Computed values

Formula, Symmetry, Method, Cell volume V (Z = 1) [Å³]
Mg2TiPb, P4/mmm, MACE-MPA-0 (machine-learned potential), 83.46